Crystal; Symmetry; System; Method; Result
Ba2HgAsP; Cmc21; -; hybrid DFT (HSE06); "theoretical Eg^dir 0.72 eV; bandgap calculated with spin–orbit coupling (SOC) 0.70 eV; theoretical min. direct gap (incl. SOC) 0.70 eV"
MnPd6Sb2; C2/m; -; DFT (r2SCAN); net spin moment 0.00 μB per atom
Y2FeAl3; P63/mmc; -; r2SCAN+SOC; Y orbital moment for magnetization along the a axis 0.000 Bohr magnetons
Ni8As; I4/mmm; -; DFT (r2SCAN); "logarithmic volume derivative of the magnetic moment 1.47; bulk modulus 207 GPa"
NaSr3SbO6; R-3c; -; DFT (r2SCAN); "high-frequency dielectric constant 3.38; ionic dielectric constant 8.50; real part of the refractive index 1.84; double refraction 0.030; electronic zero-frequency reflectivity R(0) 0.087; αe 16.9 Å³ per formula unit"
SrCa2ZnSe4; Cmcm; -; hybrid DFT (HSE06); "theoretical Eg^dir 2.89 eV; bandgap calculated with spin–orbit coupling (SOC) 2.65 eV"
CsCl-type RhIn; Pm-3m; -3% biaxial strain in the (001) plane, other dimensions held; BEEF-vdW; "near-Fermi-level density of states (DOS, window half-width ≈ 0.2 eV) 0.475 states/eV per atom; mean carrier speed at the Fermi energy 4.858 10⁵ m/s; E_strain 28.95 meV per atom; half-trace of the in-plane stress tensor (compression negative) -9.663 GPa"
Ag2HgGeSeS3; Pmn21; -; r2SCAN+rVV10; formation energy per atom -0.26 eV atom⁻¹